First-principles data

Ba6SrZr(BO3)6 [R-3], interstitial H by HSE => trap level Et − Ev (+/-) 3.53 eV, trap depth Ec − Et (+/-) 2.34 eV
wurtzite GaP [P63mc], Zn on Ga's site by r2SCAN with HSE06 band edges => trap level Et − Ev (0/-) 0.06 eV, trap depth Ec − Et (0/-) 2.11 eV; vs experiment: GaP (F-43m): defect level above the valence band 0.07 eV (for Zn, acceptor), defect level above the valence band 0.07 eV (for Zn, acceptor, approximate)
MgSiP₂ [Pna2₁], aluminum-for-magnesium substitution (Al_Mg) by r2SCAN with HSE06 band edges => trap level Et − Ev (+/0) 2.27 eV, trap depth Ec − Et (+/0) 0.27 eV
anatase TiO₂, yttrium-for-titanium substitution (Y_Ti) by r²SCAN (remark: the host may rearrange around Y_Ti(+1)) => trap level Et − Ev (+/0) 0.18 eV